At the HSE06 level, V2AgNaO4F4 (No. 13) shows a calculated VBM–CBM gap of 3.11 eV.